* CuC<sub>3</sub>NH<sub>4</sub>I (P-1, #2): HSE06+D3 calculated lowest direct band-gap energy E<sub>dir</sub> 2.522 eV
* ScIr2 on AlGaN2(000-1): r2SCAN with HSE06 band edges (remark: this method failed its lab check) Schottky barrier to the conduction band 0.04 eV, Schottky barrier to the valence band 4.14 eV
* Pb<sub>2</sub>C (I-4m2, #119): HISS (remark: doubtful) near-Fermi-level density of states (DOS, window half-width ≈ 0.2 eV) 0.380 states/eV per atom
* La2AuZn3 (Pmm2): r2SCAN unscreened plasma frequency 3.70 eV, rms band velocity at the Fermi level 3.84 ×10⁵ m/s, ρ<sub>0λ</sub> product 15.1 ×10⁻¹⁶ Ω m², smallest principal plasma frequency 3.57 eV, ω<sub>p</sub>,max 3.82 eV, resistivity × MFP along the best axis 13.4 ×10⁻¹⁶ Ω m²
* Pb<sub>2</sub>MoO<sub>5</sub> (lead oxymolybdate) (C2/m, #12): r2SCAN upper limit of the phonon spectrum 917 1/cm, highest zone-centre LO frequency 917 1/cm, ⟨ω<sub>ph</sub>⟩ 296 1/cm, θ<sub>D</sub> (from mean phonon frequency) 567 K, widest gap in the phonon density of states 302 1/cm, zero-point vibrational energy 55.0 meV per atom
* CuGaGeP<sub>3</sub> (Pmna, #53): r2SCAN+rVV10 V/N 19 A^3/atom
* CsMgScS<sub>3</sub> (Cmcm, #63): r2SCAN+rVV10 formation energy from the elements -1.9 eV/atom
* MgCd<sub>3</sub>S<sub>4</sub> (Pmn2<sub>1</sub>, #31): HSE06 calculated band gap E<sub>g</sub> 2.8 eV
* Sr2AlNbO6 (Fm-3m), +0.8% uniaxial strain along [110]: HSE06+BSE lowest direct exciton binding energy 0.722 eV, BSE refractive index at 589 nm 2.196
* Hf<sub>2</sub>VFeAl<sub>2</sub> (Amm2, #38): r2SCAN EFG V<sub>zz</sub> (V) 1.85 ×10²¹ V/m², η of the EFG at V 0.73, magnitude of e²qQ/h at the V site 2.33 MHz, highest NQR transition frequency for V 0.470 MHz
* YZr<sub>5</sub>O<sub>12</sub> (P1, #1): r2SCAN V/N 12 A^3/atom
* In3AlSb4 (P-43m), (210) surface, ending in half a plane of In over Sb, from the bulk band edges: r2SCAN+rVV10 surface ionization energy 4.7 eV
* KEuVO<sub>4</sub> (Cmcm, #63): r2SCAN nearest-neighbour bond length d(V–O) 1.70 Å, nearest-neighbour bond length d(Eu–O) 2.41 Å, nearest-neighbour bond length d(K–O) 2.62 Å
* Mg<sub>8</sub>SeTe<sub>7</sub> (Fmm2, #42), +1.5% isotropic strain within the (100) plane: TASK directionally averaged hole effective mass (harmonic mean) 0.753 m_0
* Ti2IrSi2 (P4/mbm): PET-OMat-S (machine-learned potential) formation energy from the elements -0.9 eV/atom
* BiRu<sub>2</sub>O<sub>7</sub> (I2<sub>1</sub>2<sub>1</sub>2<sub>1</sub>, #24): r2SCAN fractional change in magnetic moment per fractional change in volume 0.87, bulk modulus under hydrostatic loading 117 GPa
* MnSiTe<sub>3</sub> (C2/m, #12): r2SCAN magnetization M 0.8 μ_B/atom
* AgAlS<sub>1.792</sub>Se<sub>0.208</sub> (I-42d, #122), random solid solution: r2SCAN ΔE<sub>mix</sub> 2.1 meV per atom, regular-solution coefficient of the mixing energy 0.045 eV per shared site, theoretical density 4.02 g/cm³, excess volume relative to Vegard's law -0.1 %
* Mo<sub>3</sub>S<sub>3</sub>Se<sub>2</sub>Te (Cm, #8), -0.75% isotropic strain within the (001) plane: r2SCAN+D3(BJ) lowest q = 0 optical phonon frequency ν<sub>opt</sub> (minus sign if imaginary) 98.57 1/cm
* La<sub>3</sub>Mg<sub>2</sub>Au<sub>3</sub>Sn (Amm2, #38): r2SCAN unscreened plasma frequency 2.61 eV, rms band velocity at the Fermi level 3.54 ×10⁵ m/s, ρ<sub>0λ</sub> product 27.1 ×10⁻¹⁶ Ω m², smallest principal plasma frequency 1.87 eV, ω<sub>p</sub>,max 3.50 eV, resistivity × MFP along the best axis 15.8 ×10⁻¹⁶ Ω m²
* Hf<sub>2</sub>Pd<sub>4</sub>ZnAl (P-3m1, #164): r2SCAN ε″ (interband, 3 eV) 16, ε″ (interband, 5 eV) 8.4
* C<sub>15</sub>H<sub>15</sub>Hf (P6<sub>3</sub>/m, #176): r2SCAN+rVV10 cohesive energy E<sub>c</sub> including the spin-orbit interaction 5.09 eV/atom
* In<sub>2</sub>AsSb (R3m, #160): r2SCAN lattice parameter a 4.481 Å, cell parameter along the c axis 43.92 Å, theoretical density 5.563 g/cm³, average distance from each atom to its closest neighbor 2.709 Å
* Zn3Se2S (Cc), S on Zn's site, site 4a at 0.02 0.42 0.01: r2SCAN with HSE06 band edges charge-state transition level (-/2-) referenced to the VBM 1.85 eV, charge-state transition level (-/2-) under the CBM 0.82 eV
* InGaSbAs (Cm, #8), under 0.5 GPa: SevenNet-l3i5 (machine-learned potential) V/N 29 A^3/atom
* Rb3VO4 (P-43m): HSE06+BSE lowest direct exciton binding energy 1.511 eV, lowest bright exciton energy 2.643 eV
* Ca2PO3N (Pnma): HSE06 calculated E<sub>g</sub> (direct) 5.48 eV, bandgap calculated with spin–orbit coupling (SOC) 5.48 eV
* Ag<sub>2</sub>Au<sub>5</sub>Zn<sub>4</sub> (P-1, #2): r2SCAN unscreened plasma frequency 5.82 eV, rms band velocity at the Fermi level 9.34 ×10⁵ m/s, ρ<sub>0λ</sub> product 14.4 ×10⁻¹⁶ Ω m², smallest principal plasma frequency 5.43 eV, ω<sub>p</sub>,max 6.16 eV, resistivity × MFP along the best axis 13.5 ×10⁻¹⁶ Ω m²
* Lu<sub>2</sub>C<sub>2</sub>N<sub>4</sub>O (C2/c, #15), -1.5% biaxial strain parallel to (001), zero out-of-plane strain: HSE06 calculated band gap E<sub>g</sub> 4.9 eV
* VWCr<sub>2</sub> (Fm-3m, #225): r2SCAN number of electrons in occupied 3d states per V atom 3.8, DOS-weighted average of E − E<sub>F</sub> over occupied V 3d states -1.66 eV, number of electrons in occupied 5d states per W atom 5.0, DOS-weighted average of E − E<sub>F</sub> over occupied W 5d states -2.55 eV, number of electrons in occupied 3d states per Cr atom 5.2, DOS-weighted average of E − E<sub>F</sub> over occupied Cr 3d states -1.77 eV
* Mg<sub>2</sub>TaN<sub>3</sub> (C2/c, #15), hole carriers: HSE06 with spin–orbit coupling Seebeck coefficient S at T = 300 K and doping concentration 1e+18 cm⁻³ 442 μV K⁻¹, Seebeck coefficient S at T = 300 K and doping concentration 1e+19 cm⁻³ 249 μV K⁻¹, Seebeck coefficient S at T = 300 K and doping concentration 1e+20 cm⁻³ 91 μV K⁻¹, Seebeck coefficient S at T = 300 K and doping concentration 1e+21 cm⁻³ 27 μV K⁻¹
* orthorhombic zinc silicon nitride (Pna2<sub>1</sub>, #33), element: Si: r2SCAN, with a core hole site-averaged silicon 2p3/2 XPS binding energy calculated with a core hole 99.38 eV, largest Si 2p3/2 core-level shift between any two sites 0.00 eV